LaAg2SnGe (space group I4mm) by AM05 => volume of the unit cell (10 atoms) 219.5 Å³, volume per atom 21.95 Å³